Ti5WCo4 in P4/mmm / PET-OMat-S (machine-learned potential) / lowest optical phonon at the zone centre (negative if imaginary): 57.88 cm⁻¹
KBaInF6 in P-31c / r2SCAN / calculated band gap: 6.10 eV
bismuth diselenide in C2/m / r2SCAN+rVV10 / elastic constant (C46): -5.0 GPa
amorphous O0.5714In0.1429Ga0.1429Zn0.1429, Te substitutional on Ga, site average / HSE06 (remark: this method failed its lab check; a learned potential made the glass) / transition level above valence band (+3/+2): 1.92 eV / transition level below conduction band (+3/+2): 0.77 eV / transition level above valence band (+2/+1): 1.04 eV / transition level below conduction band (+2/+1): 1.65 eV / transition level above valence band (+3/+1): 1.48 eV / transition level below conduction band (+3/+1): 1.21 eV
Cs2TiSe3 in Cmcm / PBEsol / lowest optical phonon at the zone centre (negative if imaginary): 32.22 cm⁻¹
cadmium diarsenide in Pna2_1 / r2SCAN+rVV10 / bulk over shear modulus: 2.40 / longitudinal sound speed: 3.91 km/s / transverse sound speed: 2.02 km/s / mean sound speed: 2.26 km/s / Debye temperature: 225 K / minimum lattice thermal conductivity: 0.49 W/(m K)
WCrAl2 in F-43m / HSE06 / calculated band gap with spin-orbit coupling: 0.00 eV
ScPt5 in Cmmm / r2SCAN (remark: metallic, and in good metals electrons carry most of the heat) / bulk over shear modulus: 2.73 / longitudinal sound speed: 4.36 km/s / transverse sound speed: 2.16 km/s / mean sound speed: 2.43 km/s / Debye temperature: 289 K / minimum lattice thermal conductivity: 0.77 W/(m K)
F-43m GaP(111)B covered by P-3m1 SiTe2(10-10) / r2SCAN+rVV10 / shortest distance across: 2.29 Å / interface dipole: -0.619 eV
BaAuBi in P-6m2 / r2SCAN+rVV10 / nearest neighbours (Au–Bi): 2.81 Å / nearest neighbours (Ba–Au): 3.68 Å
LaZnGa in Ima2 / MACE-MPA-0 (machine-learned potential) / shear modulus (Hill average): 30.73 GPa / Young's modulus (Hill average): 77.12 GPa / Poisson's ratio (Hill average): 0.255 / longitudinal speed of sound in a polycrystal: 3.746 km/s / transverse speed of sound in a polycrystal: 2.149 km/s / elastic Debye temperature: 250.7 K
NaInMo2O8 in P-1 / r2SCAN / elastic constant (C24): -4.9 GPa / elastic constant (C25): -5.4 GPa / elastic constant (C26): -7.4 GPa / elastic constant (C34): -0.9 GPa / elastic constant (C35): 5.9 GPa / elastic constant (C36): -1.1 GPa